{"compound": "PtPo2", "space_group": "P-3m1", "method": "r2SCAN+rVV10", "cell volume (Z = 1) [Å³]": 82.86}